r²SCAN+rVV10 gives a random alloy of Mg0.111Zn0.889Se [F-43m] a mean separation between nearest-neighbor magnesium and selenium atoms of 2.54 Å and a mean separation between nearest-neighbor zinc and selenium atoms of 2.45 Å.
r2SCAN meta-GGA predicts that a disordered solid solution of Sr0.5Ba0.5Gd2O4 [Pnma] has a mean separation between nearest-neighbor strontium and oxygen atoms of 2.74 Å and a mean separation between nearest-neighbor barium and oxygen atoms of 2.81 Å.
r²SCAN+U predicts that a disordered solid solution of SrV0.5Ge0.5O3 [Pm-3m] has a mean separation between nearest-neighbor vanadium and oxygen atoms of 1.93 Å and a mean separation between nearest-neighbor germanium and oxygen atoms of 1.90 Å.
r2SCAN meta-GGA predicts that a disordered solid solution of (Y0.875Gd0.125)2O3 [Ia-3] has a mean separation between nearest-neighbor yttrium and oxygen atoms of 2.29 Å and a mean separation between nearest-neighbor gadolinium and oxygen atoms of 2.32 Å.